Computed values

At the r²SCAN level, the (10-11) surface of ErSi2 (P6/mmm) (ending in Si over Er) shows a vertical relaxation of surface silicon (negative towards the centre of the slab) of 0.08 angstrom.
At the r2SCAN+rVV10 level, C2H4LiO5P (010) (P21/c, #14) (terminated by H over Li) shows a vertical relaxation of surface hydrogen (negative towards the centre of the slab) of 0.00 angstrom.